Simulation summary

Q: What does DFT (r2SCAN) give for BaSr2Ag2Sn2 (space group R-3m)?
A: The Bader volume averaged over Ba sites is 30.6 Å3, the Bader volume averaged over Sr sites is 23.2 Å3, the Bader volume averaged over Ag sites is 31.6 Å3 and the Bader volume averaged over Sn sites is 44.2 Å3.

Task: estimate the r2SCAN+rVV10 result for Cs4SeF2 (space group Cmcm).
Answer: mean atomic volume 33.5 Å³/atom

Q: What does DFT (r2SCAN) give for Ti2CrGe6 (space group C222)?
A: The ρ × λ (worst axis) is 73.4 ×10⁻¹⁶ Ω m².

Q: What does DFT (r2SCAN) give for VSiP (space group C2/m)?
A: The reflectivity (450 nm) is 54 %, the reflectivity (550 nm) is 52 %, the reflectivity (633 nm) is 55 % and the reflectivity (650 nm) is 55 %.

Task: estimate the r2SCAN+rVV10 with HSE06 band edges result for Pnnm RuAs2(101) deposited on F-43m ScAuSn(100).
Answer: VBM of RuAs2 relative to ScAuSn -0.60 eV and CBM of RuAs2 relative to ScAuSn 0.25 eV

Task: estimate the r2SCAN+rVV10 shifted to the HSE06 gap result for Ac2NBr3 (space group Ibam).
Answer: n_a(589 nm) 2.12, n (E ∥ b, λ = 589 nm) 2.11 and index of refraction along c at a wavelength of 589 nm 2.15

Task: estimate the r2SCAN+rVV10 result for MoNi3As3 (space group Pbcm).
Answer: D_calc 8.24 g/cm^3, formation energy ΔE_cp relative to the most competing phases 191 meV per atom, cohesive energy E_c 4.41 eV per atom and density of states at the Fermi level 0.37 per eV per atom

Task: estimate the r2SCAN+rVV10 result for dysprosium monoantimonide (space group Pm-3m).
Answer: closest Dy–Sb contact distance 3.26 Å